Hg2BeTe3 in Cmc21, (110) surface, ending in Te over HgBeTe, from the bulk band edges by HSE06 hybrid DFT -> surface ionization potential (IP) 5.3 eV